DFT results

1. Zr2Ni3Ge4 (Cmce): r2SCAN average energy of a set of vacancies 0.95 eV
2. Ti2FeCo3 (R-3m): r2SCAN average energy of a set of vacancies 2.07 eV